Simulation summary

GaSrSi in Pmmm | optPBE-vdW | cell volume V (Z = 2): 146.5 Å³ | volume per atom: 24.41 Å³
Al3Ni2 in I4/mmm | MACE-MPA-0 (machine-learned potential) | cell volume V: 126.5 Å³ | number of formula units Z: 2
Ca3Y2Si3O12 in I41/acd | r2SCAN meta-GGA | cell volume V: 1922 Å³ | number of atoms in the cell: 160
NbTiHfTe6 in Cm | BEEF-vdW | cell volume V (Z = 2): 545.8 Å³
PbO2 in I4_1/amd | PET-MAD-S 1.6 (machine-learned potential) | cell volume V: 193.2 Å³ | number of atoms in the cell: 12 | volume per atom: 16.10 Å³
SnZnNa2Se4 in I-42m | MACE-MPA-0 (machine-learned potential) | cell volume V (Z = 2): 405.2 Å³ | volume per atom: 25.32 Å³
RbAgC2N2 in I4/mcm | r2SCAN meta-GGA | cell volume V (24 atoms): 539.8 Å³
GaPt2Zr2As in I-42d | r2SCAN meta-GGA | cell volume V: 472.8 Å³ | number of formula units Z: 4 | volume per atom: 19.70 Å³
Al5N3PAs in C2221 | r2SCAN meta-GGA | cell volume V (Z = 4): 561.4 Å³
Cu3ZnMg2 in R-3m | LAK | cell volume V (hexagonal axes, Z = 3): 271.2 Å³ | volume per atom: 15.06 Å³
NiNb in Pm-3m | HISS | cell volume V (2 atoms): 28.22 Å³
Sn4Rh5Ir3 in Pm | HSE06 hybrid DFT | cell volume V: 187.7 Å³ | number of formula units Z: 1
Ag3CaF6 in C2/m | r2SCAN meta-GGA | cell volume V (20 atoms): 308.4 Å³
AlGa3InP5 in R3m | r2SCAN meta-GGA | cell volume V (hexagonal axes): 641.4 Å³ | number of formula units Z: 3
RuFeScCP in Cmc2_1 | PET-OMat-S (machine-learned potential) | cell volume V: 257.1 Å³ | number of formula units Z: 4
CrMo in Pm-3m | r2SCAN meta-GGA | cell volume V (2 atoms): 27.09 Å³ | volume per atom: 13.54 Å³